| Compound | Symmetry | System | Functional | Result |
|---|---|---|---|---|
| cubic Sc6CSb2 | Fm-3m | 121Sb Mössbauer spectrum | r²SCAN | isomer shift against InSb (Sb) 2.21 mm/s; quadrupole coupling (Sb) 0.00 mm/s |
| monoclinic MnZn4O5 | Cm | - | r2SCAN+U | nearest neighbours (Zn–O) 1.96 Å; nearest neighbours (Mn–O) 2.03 Å |
| Ni5PdSbTe2 | I4mm | - | r²SCAN | nearest neighbours (Ni–Te) 2.48 Å; nearest neighbours (Ni–Ni) 2.57 Å; nearest neighbours (Ni–Sb) 2.57 Å; nearest neighbours (Pd–Te) 2.68 Å |
| monoclinic Pa2N3Cl | C2/m | at 300 K | r2SCAN+rVV10 | median free path (heat carriers) 41 nm; median speed (heat carriers) 2.4 km/s; median lifetime (heat carriers) 15 ps |